crystal	space group	theory	result
tetragonal Al$_2$CoRu	#123	SevenNet-l3i5 (machine-learned potential)	volume of the conventional unit cell 50.77 Å³; number of formula units Z 1
orthorhombic ZrNaRbF$_6$	#62	r2SCAN0	volume of the conventional unit cell (36 atoms) 639.4 Å³
triclinic C$_2$H$_8$Cl$_2$N$_4$S$_2$Zn	#2	r2SCAN+D3(BJ)	volume of the conventional unit cell 493.4 Å³; number of formula units Z 2; volume per atom 12.98 Å³
LaTiAs	P4/nmm	PET-MAD-S 1.6 (machine-learned potential)	volume of the conventional unit cell 136.4 Å³; number of formula units Z 2
trigonal PtNaRbC$_2$	#156	r²SCAN	volume of the conventional unit cell 116.1 Å³; number of atoms in the cell 5; volume per atom 23.22 Å³
orthorhombic Hf$_2$SrSnO$_6$	#38	LDA	volume of the conventional unit cell 271.6 Å³; number of atoms in the cell 20
orthorhombic Au$_2$TeS	#36	PBEsol	volume of the conventional unit cell 379.2 Å³; number of atoms in the cell 16
tetragonal Cu$_4$CaP$_2$	#136	r²SCAN	volume of the conventional unit cell 198.4 Å³; number of atoms in the cell 14; volume per atom 14.17 Å³
orthorhombic TaCuRb$_2$Te$_4$	#70	r2SCAN+rVV10	volume of the conventional unit cell 2309 Å³; number of formula units Z 8; volume per atom 36.08 Å³
2H-SiGe	-	PBE	volume of the conventional unit cell 88.30 Å³; number of atoms in the cell 4; volume per atom 22.08 Å³
triclinic Cu$_2$BaTe$_2$Se$_6$	#2	r2SCAN+rVV10	volume of the conventional unit cell (11 atoms) 299.3 Å³
SnTa2S6	P-1	r2SCAN+D3(BJ)	volume of the conventional unit cell 184.4 Å³; number of formula units Z 1
Zr5Al13Ge2	I4/m	r²SCAN	volume of the conventional unit cell 690.0 Å³; number of formula units Z 2
cubic Ir$_3$Ni	#221	PBE	volume of the conventional unit cell (4 atoms) 55.26 Å³
triclinic Ru$_3$UTl$_2$O$_{12}$	#1	r²SCAN	volume of the conventional unit cell 560.5 Å³; number of formula units Z 2
tetragonal RhEuSi	#129	PBE	volume of the conventional unit cell (6 atoms) 122.6 Å³
rhombohedral TaCu$_3$Se$_3$Te	#160	PET-OMat-S (machine-learned potential)	volume of the conventional unit cell (hexagonal axes) 581.3 Å³; number of atoms in the cell 24; volume per atom 24.22 Å³
orthorhombic Al$_2$Se$_3$	#36	r2SCAN+rVV10	volume of the conventional unit cell 458.1 Å³; number of atoms in the cell 20
trigonal V$_6$CN	#149	r²SCAN	volume of the conventional unit cell (Z = 1) 91.92 Å³
tetragonal Zn$_2$Ni$_5$FeC$_2$	#139	PBEsol	volume of the conventional unit cell 204.8 Å³; number of atoms in the cell 20; volume per atom 10.24 Å³
rhombohedral AmCuO$_2$	#166	r2SCAN+U	volume of the conventional unit cell (hexagonal axes) 202.1 Å³; number of formula units Z 3
cubic AlZr$_3$Si$_2$N	#227	r²SCAN	volume of the conventional unit cell 1749 Å³; number of formula units Z 16; volume per atom 15.62 Å³
Sr4Ir3CrO12	P-1	PBE+U	volume of the conventional unit cell (Z = 1) 250.8 Å³; volume per atom 12.54 Å³
rhombohedral Hg$_3$CdS$_3$Se	#160	HSE06	volume of the conventional unit cell (hexagonal axes) 640.3 Å³; number of formula units Z 3; volume per atom 26.68 Å³